Compound & Space group & Method & Remark & ΔE$_f$ [eV atom⁻¹] \\
\hline
orthorhombic Zn$_5$S$_4$Se & Imm2 & DFT (LDA) & doubtful: it includes the strain energy of another functional's geometry & -0.84 \\